Y2Ni4AlGe3 in P-4m2, #115 by r2SCAN (remark: metallic, and in good metals electrons carry most of the heat) → K/G 2.32, longitudinal speed of sound 5.50 km s⁻¹, shear wave velocity 2.88 km s⁻¹, mean acoustic wave velocity 3.22 km s⁻¹, Debye temperature 382 K, κ_min 1.0 W/m-K
K2Hf3Se6 in C2/m, #12 by r2SCAN → heat of formation -1.56 eV/atom
tetragonal ditungsten boride (001)/monoclinic alumina(100) by r2SCAN+rVV10 with HSE06 band edges (remark: this method failed a lab check: a barrier's change between two metals on one substrate) → n-type barrier height 1.79 eV, p-type barrier height 4.85 eV
SrCeAsP in R3m by r2SCAN+rVV10 → in-plane (ab) hole effective mass 1.1 m₀, c-axis hole mass mh,c 1.6 m₀
Ba2TeSe2 in I4/mmm by HSE06 → high-frequency relative permittivity 6.56, optical refractive index 2.56, birefringence 0.761, reflectivity below the band gap 0.192, electronic polarizability volume 26.4 Å³ per formula unit
Ti6ZnSb in P-6m2, #187, (30-31) surface plane by r2SCAN → surface formation energy 1.65 J m-2
hexagonal copper(I) iodide (11-20) on top of tetragonal AgYTe2(001) by r2SCAN+rVV10 → work of separation 0.67 J m-2, shortest film–substrate distance 2.53 Å, interface dipole potential -0.08 eV
Mg4Au3Ge in P4/mmm, neutral Mg vacancy by r2SCAN → ΔM_tot per vacancy 0.00 μB
Ta3Cr3N in Fd-3m, #227 by r2SCAN → unsigned on-site spin magnetic moment (Cr, w/ SOC) 0.72 μB, net spin moment μS from a spin-orbit calculation 0.72 μB per formula unit
Sr2Eu2P2O in I4/mmm, #139 by r2SCAN+rVV10 → solar-weighted absorptance of an optically thick sample 73 %, daylight transmission at 10 nm thickness 66 %, bandwidth of hyperbolic dispersion 0.00 eV, average interband dielectric loss factor ε″ over the 800–2500 nm band 6.6
Fm-3m K2Se(111) on P-3m1 La2O3(0001) by r2SCAN+rVV10 → work of separation 0.26 J m-2, shortest film–substrate distance 2.69 Å, interface dipole potential -1.08 eV
Pt4CuAl3 in Pmmm by PBEsol → heat of formation -0.84 eV/atom
anti-ThCr2Si2-type Gd2BiO2(001)/monoclinic zirconium triselenide (001) by r2SCAN+rVV10 with HSE06 band edges (remark: this method failed a lab check: a barrier's change between two metals on one substrate; 4f levels left out) → n-type barrier height 0.01 eV, p-type barrier height 0.93 eV
Cs2LiBiBr6 in Fm-3m, #225 by r2SCAN+rVV10 → Cs-site Vzz 0.00 ×10²¹ V/m², Li-site Vzz 0.00 ×10²¹ V/m², Bi-site Vzz 0.00 ×10²¹ V/m², Br-site Vzz 22.8 ×10²¹ V/m², (Vxx − Vyy)/Vzz at the Br site 0.00, modulus of the bromine nuclear quadrupole coupling e²Qq/h 170 MHz
PtCu2Al2 in P3m1, (11-20) surface, 6.1 Å film by HISS+SOC (remark: doubtful: it includes the strain energy of another functional's geometry) → surface formation energy 1.45 J m-2
Sc4Ge2N in I4/mmm, #139 by PBEsol+SOC → D(E) averaged from about 0.2 eV below to about 0.2 eV above EF 0.861 states/eV per atom